Computed values

CuSnO(AsO4) (C2/c)
functional: DFT-r2SCAN
total spin moment per formula unit: 0.00 μB

LiPuI<sub>3</sub> (P2<sub>1</sub>/m, #11)
functional: r²SCAN+rVV10
magnetic moment: 6.0 μB/formula unit

C<sub>22</sub>H<sub>28</sub>CuN<sub>2</sub>O<sub>10</sub> (P-1, #2)
functional: r²SCAN+rVV10
total magnetic moment per formula unit: 1.00 μB

Ba2Ca2P2O (I4/mmm)
functional: r²SCAN+rVV10
magnetic moment per formula unit: 0.00 μB

VSe3 (P21/m)
functional: r²SCAN+rVV10
magnetic moment: 0.00 μB/formula unit

Mo<sub>2</sub>S<sub>3</sub> (molybdenum(III) sulfide) (P2<sub>1</sub>/m, #11)
functional: BEEF-vdW
magnetic moment per formula unit: 0.00 μB

FeCo2Rh (Pmm2)
functional: DFT-PBEsol
remark: not the ground state
total magnetic moment: 5.92 μB/formula unit

MnCo3P4O16 (Pm)
functional: PBE+U
net magnetic moment: 0.00 μB per formula unit

Y<sub>4</sub>Co<sub>3</sub>Cu (Pmm2, #25)
functional: DFT-r2SCAN
magnetic moment: 0.00 μB per formula unit

Rb5Li4CuMg2Zn3TeS9 (P1)
functional: r²SCAN+rVV10
total magnetic moment: 0.00 μB per formula unit

LiCo(PO<sub>4</sub>)F (P-1, #2)
functional: r²SCAN+U
magnetic moment per formula unit: 0.00 μB

GdB<sub>3</sub>O<sub>6</sub> (gadolinium metaborate) (P-1, #2)
functional: DFT-HSE06
remark: the magnetic order is undecided
total spin moment per formula unit: 0.00 μB

Sr<sub>4</sub>CoN<sub>3</sub> (P2<sub>1</sub>/c, #14)
functional: DFT-r2SCAN
magnetic moment per formula unit: 0.00 μB

MnPtCoGe (F-43m, #216)
functional: DFT-HSE06
net magnetic moment: 6.02 μB per formula unit

Mg<sub>14</sub>HgZnO<sub>16</sub> (P4/mmm, #123)
functional: DFT-HSE06
magnetic moment: 0.00 μB/formula unit

EuF3 (Pnma)
functional: DFT-HSE06
net moment per formula unit: 6.0 μB

Ni<sub>4</sub>Al<sub>3</sub>Si<sub>5</sub> (R3m, #160)
functional: DFT-r2SCAN
total spin moment: 0.00 μB per formula unit

PtSi2O6 (P42/mnm)
functional: r²SCAN+rVV10
magnetic moment per formula unit: 0.00 μB

Sr<sub>2</sub>MnReO<sub>6</sub> (P2<sub>1</sub>/c, #14)
functional: DFT-r2SCAN
magnetic moment: 3.66 μB per formula unit

MnSe (manganese monoselenide) (P6<sub>3</sub>/mmc, #194)
functional: DFT-PBEsol
remark: not the ground state
total spin moment: 3.73 μB/formula unit

TiV<sub>2</sub>O<sub>4</sub> (C2/m, #12)
functional: r²SCAN+rVV10
net moment: 0.00 μB per formula unit

CrRhPd6 (P4/mmm)
functional: MS-B86bl
remark: not the ground state; doubtful
magnetic moment per formula unit: 1.37 μB

Pt2SiS4 (R-3m)
functional: r²SCAN+rVV10
net moment: 0.00 μB per formula unit

Li2LuMnSe4 (P2/m)
functional: AM05
remark: another spin order may be lower
net moment per formula unit: 4.00 μB